Calculations on Mn2AlGe (space group I4mm) with DFT (PBEsol) yield a cell volume (8 atoms) of 105.4 Å³.
Calculations on ordered Sn0.25Si0.25Ge0.5 (space group Pmc21) with MACE-MPA-0 (machine-learned potential) yield a volume of the conventional unit cell of 201.1 Å³, a number of atoms in the cell of 8 and a volume per atom of 25.13 Å³.
With vdW-DF-cx, we obtain for SiSe (space group Cmc21) a cell volume (8 atoms) of 190.8 Å³.
Calculations on hexagonal WC (space group P-6m2) with PET-MAD-S 1.6 (machine-learned potential) yield a unit-cell volume of 21.07 Å³ and a number of atoms in the cell of 2.